DFT (LDA) predicts that titanium copper boride (TiCuB) in Cmcm has a cell volume (Z = 4) of 124.0 Å³ and a volume per atom of 10.33 Å³.

DFT (PBEsol) gives CsCl-type CoFe a cell volume of 21.93 Å³, a number of atoms in the cell of 2 and a volume per atom of 10.96 Å³.

LAK gives NbTaC2 in P4/mmm a cell volume of 45.65 Å³ and a number of formula units Z of 1.

B1WC predicts that francium platinum hydride (FrPtH) in Cmcm has a cell volume (12 atoms) of 310.8 Å³.

r2SCAN+D3(BJ) gives strontium diiodide (SrI2) in R-3m a cell volume (hexagonal axes) of 413.2 Å³ and a number of formula units Z of 3.

r2SCAN+rVV10 predicts that C9H8F7NSi in P-1 has a cell volume (52 atoms) of 527.8 Å³.

DFT (PBEsol) predicts that TeSe3 in Cmmm has a cell volume of 191.3 Å³, a number of formula units Z of 2 and a volume per atom of 23.91 Å³.

DFT (PBEsol) gives Ti3In2Se6 in C2/m a cell volume of 499.8 Å³ and a number of atoms in the cell of 22.

DFT (r2SCAN) gives lead niobate (PbNb2O6) in C2/m a cell volume of 267.5 Å³ and a number of atoms in the cell of 18.

DFT (PBEsol) predicts that SnGePb6 in P3m1 has a cell volume of 303.0 Å³, a number of atoms in the cell of 8 and a volume per atom of 37.87 Å³.

PET-MAD-S 1.6 (machine-learned potential) gives SnGe3F8 in C2 a cell volume (24 atoms) of 400.4 Å³.

DFT (r2SCAN) gives niobium nickel phosphide (NbNiP2) in Pnma a cell volume of 219.4 Å³ and a number of formula units Z of 4.

PET-OMAD-S (machine-learned potential) predicts that sodium chromate(VI) (Na2CrO4) in Cmcm has a cell volume of 385.4 Å³ and a number of atoms in the cell of 28.

r2SCAN+U predicts that yttrium titanium fluoride (YTiF6) in Immm has a cell volume (16 atoms) of 285.8 Å³.

DFT (PBEsol) gives Cd2MgSeTe2 in P3m1 a cell volume (Z = 1) of 190.0 Å³.

r2SCAN+SOC predicts that HfNb2RuN4 in P3m1 has a cell volume (Z = 1) of 88.09 Å³.

r2SCAN+rVV10 predicts that lanthanum zinc arsenide (La2ZnAs4) in I-4m2 has a cell volume (14 atoms) of 330.4 Å³.

PET-OMAD-S+D3(BJ) (machine-learned potential) gives cesium silver oxide (CsAgO) in I4/mmm a cell volume of 589.2 Å³ and a number of atoms in the cell of 24.

PET-OMat-S+D3(BJ) (machine-learned potential) gives Ag2CuPS4 in Aem2 a cell volume (32 atoms) of 620.3 Å³.

SevenNet-l3i5 (machine-learned potential) gives BaIrSnO6 in P312 a cell volume of 146.5 Å³ and a number of formula units Z of 1.

DFT (PBEsol) predicts that SrCa3Au2P2 in Cm (remark: doubtful: it relaxed to a cell whose proportions differ from the given one's by over 8%) has a cell volume of 429.8 Å³, a number of formula units Z of 2 and a volume per atom of 26.86 Å³.

r2SCAN+U+rVV10 gives cupric chromate (CuCrO4) in Cmcm a cell volume of 276.5 Å³ and a number of atoms in the cell of 24.

PET-OMAD-S (machine-learned potential) gives Na2Hg2AsP in P-4m2 a cell volume of 133.9 Å³ and a number of formula units Z of 1.

hybrid DFT (HSE06) predicts that the Zr-Co-Zn-Hg compound Zr3Co3Zn2Hg in Amm2 (remark: doubtful: the cell isn't fully relaxed) has a cell volume of 306.8 Å³ and a number of atoms in the cell of 18.

PBE+U predicts that lanthanum nickel oxide (LaNiO2) in P4/mmm has a cell volume of 54.64 Å³ and a number of formula units Z of 1.

DFT (r2SCAN) gives the La-Cu-Au compound LaCuAu in P-6m2 a cell volume of 67.74 Å³, a number of formula units Z of 1 and a volume per atom of 22.58 Å³.

DFT (r2SCAN) gives strontium osmium oxide (SrOs2O6) in C2/m a cell volume (18 atoms) of 245.3 Å³ and a volume per atom of 13.63 Å³.

DFT (PBE) gives NaH in Fm-3m a cell volume (8 atoms) of 112.5 Å³.

PBE0 gives CsBa2SnS4Cl in P2_1/c a cell volume (Z = 4) of 1135 Å³.

DFT (LDA) gives elemental sodium (Na) in Im-3m a cell volume of 66.70 Å³ and a number of atoms in the cell of 2.

DFT (LDA) gives CsGeCl3 in R3m a cell volume (hexagonal axes) of 403.5 Å³ and a number of formula units Z of 3.

DFT (r2SCAN) predicts that the Ca-Ir compound Ca3Ir in Pnma has a cell volume (Z = 4) of 460.2 Å³.